Simulation summary

- monoclinic PuNaI4 (C2/m): r2SCAN+rVV10 sizes of spin moments (with spin-orbit coupling, Pu) 4.74 μB
- SrZnPuO5 (C2/c): r2SCAN+U mean Bader charge (Sr) 1.66 e, mean Bader charge (Zn) 1.34 e, mean Bader charge (Pu) 2.70 e, mean Bader charge (O) -1.14 e
- orthorhombic Al3Sr2Si4 (Cmce): r2SCAN field gradient Vzz (Sr) 1.46 ×10²¹ V/m², field gradient's asymmetry (Sr) 0.57, quadrupole coupling size (Sr) 10.8 MHz, highest NQR line (Sr) 1.74 MHz
- BP(110)/SnS(100) heterostructure: r2SCAN+rVV10 with HSE06 band edges conduction offset (film less substrate) 0.77 eV
- Li3HoEr2Se6 (C2/m): r2SCAN electrons per atom (filled shells, Ho 5d) 1.8, electrons per atom (filled shells, Er 5d) 1.8, electrons per atom (filled shells, Se 4p) 4.9, band centre from the valence band top (filled shells, Se 4p) -1.92 eV
- orthorhombic Ga3Ti2 (Fdd2): r2SCAN mean Bader charge (Ti) 1.17 e, mean Bader charge (Ga) -0.78 e
- tetragonal Na2MgSiSe4 (I-42m), same cell size and shape as MgAg2SiSe4: HISS+SOC calculated smallest direct gap 3.556 eV
- hexagonal RhZr6P2 (P-62m): r2SCAN electrons per atom (filled shells, Zr 4d) 3.1, band centre from the Fermi level (filled shells, Zr 4d) -1.89 eV, electrons per atom (filled shells, Rh 4d) 8.2, band centre from the Fermi level (filled shells, Rh 4d) -3.41 eV, electrons per atom (filled shells, P 3p) 3.8, band centre from the Fermi level (filled shells, P 3p) -3.85 eV